- TaVPt6 (space group Cmmm): PET-OMat-S (machine-learned potential) conventional cell volume (Z = 2) 247.2 Å³
- Ag$_{4}$Cd$_{2}$Sn$_{2}$SOTe$_{6}$ (space group Cm): PBEsol conventional cell volume (Z = 2) 920.6 Å³